Calculated properties

[PBEsol] Ni₂Cu₃La (P6/mmm): unit cell volume (6 atoms) = 86.23 Å³, volume per atom = 14.37 Å³